DFT results

Calculations on Mo2TeSe3 (P3m1, trigonal) with r2SCAN+rVV10 and r2SCAN yield a position of the strongest infrared absorption band of 267 1/cm, a band strength A of the most intense IR absorption of 168 km/mol, an infrared intensity sum of 293 km/mol and a highest LO frequency of the IR-active modes of 349 1/cm.
Calculations on YScCu2Ge2 (P3m1, trigonal) with r²SCAN yield a lowest Γ-point phonon frequency excluding acoustic modes (imaginary reported as negative) of 90.68 1/cm.
With r²SCAN, we obtain for hexagonal lanthanum oxide (P-3m1, trigonal) an energy above hull (E_hull) of 0.0 meV atom⁻¹, a cohesive energy (E_coh) of 6.96 eV/atom and a density of 6.58 g/cm^3. When La2O3 (P-3m1) is measured, the cohesive energy is 7.0141 eV per atom (0 K) and the density is 6.51 g/cm³ (theoretical full density).
With r2SCAN with HSE06 band edges, we obtain for S vacancy in CuPdSbS3 (P212121) (site 4a at 0.22 0.13 0.91, in the growth that favours it most) a formation energy E_f of the defect with charge 0 for a Fermi level at the top of the valence band of 1.44 eV.
With r²SCAN, we obtain for Ba6AuAs (P-31c, trigonal) a barium electric field gradient (Vzz) of -14.2 ×10²¹ V/m², an EFG asymmetry (Ba) of 0.19, a magnitude of e²qQ/h at the Ba site of 81.1 MHz, a position of the highest-frequency peak in the barium NQR spectrum of 40.8 MHz and an EFG asymmetry (As) of 0.00.
Calculations on Sr3Ir2Ga9 (Immm) with r²SCAN yield a ratio of absorption cross-section to particle volume for a small sphere suspended in water at wavelengths of 400 to 700 nm of 17 μm²/μm³ and a ratio of absorption cross-section to particle volume for a small sphere suspended in water at wavelengths of 700 to 1350 nm of 5.2 μm²/μm³.
Calculations on NdAuSb (P63/mmc) with r²SCAN yield a Nd 5d orbital occupancy per atom of 2.2, an occupied Nd 5d band center relative to the Fermi level of -3.10 eV, an Au 5d orbital occupancy per atom of 9.6, an occupied Au 5d band center relative to the Fermi level of -5.45 eV, a Sb 5s orbital occupancy per atom of 1.6 and an occupied Sb 5s band center relative to the Fermi level of -10.29 eV.
With r2SCAN+rVV10, we obtain for a film of Cd (0001) on Mo2N (101) a W_sep of 1.98 J/m^2, a min(W_sep, 2γ_metal) of 0.92 J/m^2, a Young's contact angle of 0 ° and a metal–substrate distance of 2.10 Å.
With HISS, we obtain for NbSnPtTe6 (R3, rhombohedral) (+1% biaxial strain in the (0001) plane) (remark: doubtful) an electronic DOS in a window of about ±0.2 eV centered on the Fermi energy of 0.344 states/eV per atom.
With r²SCAN, we obtain for Li2HfSe2S (Immm, orthorhombic) an energy above hull (E_hull) of 32 meV atom⁻¹, a cohesive energy (E_coh) of 4.49 eV/atom, a density of 5.44 g/cm^3 and an E_form (SOC) of -1.566 eV/atom.
With r²SCAN, we obtain for MgPdPt (P63/mmc, hexagonal) a worst-axis ρ0λ of 18.1 ×10⁻¹⁶ Ω m².
Calculations on Zr2Au3 (I4/mmm, tetragonal) with r²SCAN yield an avg. Im ε_inter for λ from 800 to 2500 nm of 29.
Calculations on BaAgBi (P63/mmc, hexagonal) with r²SCAN yield an E_form of -0.8 eV/atom.
Calculations on V6CS2 (C2/m, monoclinic) with r²SCAN yield a carbon electric field gradient (Vzz) of 0.43 ×10²¹ V/m², an EFG asymmetry (C) of 0.13, a sulfur electric field gradient (Vzz) of 1.87 ×10²¹ V/m², an EFG asymmetry (S) of 0.99, a magnitude of e²qQ/h at the S site of 3.13 MHz and a position of the highest-frequency peak in the sulfur NQR spectrum of 1.81 MHz.
With r2SCAN with spin–orbit coupling, we obtain for C11H17CdCl2N3 (P-1) a valence-band spin-splitting energy of 0.00 meV, a valence-band spin-splitting constant of 0.00 eV Å, a conduction-band spin splitting of 0.00 meV and a conduction-band spin-splitting coefficient α of 0.00 eV Å.
Calculations on an As_S center (next to 1 Mo and 2 Nb) in a sheet of NbMoS2Se2 (1 in 12) with HSEsol (remark: doubtful) yield a vacuum work function of 5.7 eV.